Computed values

SevenNet-l3i5 (machine-learned potential) gives the (110) surface of TiPdNiAl (space group F-43m) (8.5 Å film) a surface energy of 1.35 J/m².
r2SCAN+U gives CoAg5F8 (space group I-4) a nearest neighbours (Co–F) of 2.00 Å and a nearest neighbours (Ag–F) of 2.12 Å.
r2SCAN+rVV10 gives WBa4N4Cl2 (space group P21/m) (remark: without LO-TO splitting) a top optical phonon of 912 cm⁻¹.
r²SCAN gives U3Si2C2 (space group I4/mmm) a mean Bader basin volume (U) of 19.2 Å³, a mean Bader basin volume (Si) of 17.2 Å³ and a mean Bader basin volume (C) of 13.5 Å³.
r²SCAN predicts that GaScY2 (space group P4/mmm) has a field gradient Vzz (Y) of -0.35 ×10²¹ V/m², a field gradient's asymmetry (Y) of 0.00, a field gradient Vzz (Sc) of 0.57 ×10²¹ V/m², a field gradient's asymmetry (Sc) of 0.00, a quadrupole coupling size (Sc) of 3.05 MHz and a highest NQR line (Sc) of 0.654 MHz.
HSE gives NaCaMnBr5 (space group C2/c) a computed band gap of 4.97 eV.
r2SCAN+rVV10 shifted to the HSE06 gap gives C13H12BrF3O2 (space group P21) an onset of direct absorption at 1 per μm of 4.13 eV, a computed onset above band gap of 0.02 eV, an onset of direct absorption at 10 per μm of 4.22 eV, a direct absorption at 589 nm of 0.00 per μm and an efficiency of an ideal solar cell 0.5 μm thick by direct absorption of 0.0 %.
TASK predicts that H3Se2 (space group P1) (at 2 GPa) has a computed smallest direct gap of 3.493 eV.
r2SCAN+rVV10 gives the (010) facet of Cu2SiTe3 (space group Cc) (terminated by CuSiTe2 over Cu2Te2, from the bulk band edges) a surface electron affinity of 4.20 eV.
HSE gives Al-site Au in glassy Al–N (50 at.% Al and 50 at.% N) (mean over sites) (remark: this method failed its lab check in oxides; a learned potential made the glass) an effective correlation energy U (charge -1) of 0.41 eV.
r2SCAN+rVV10 predicts that Sn(100) on C-ended WC(0001) (tungsten carbide structure) has a work of separation of 2.98 J/m², a work of adhesion (at most twice the metal's surface energy) of 1.19 J/m², a contact angle of 0 degrees and a spacing of 1.81 Å.
GGA-PBEsol gives Pt2GeSi (space group Fm-3m) a bulk modulus of 188 GPa.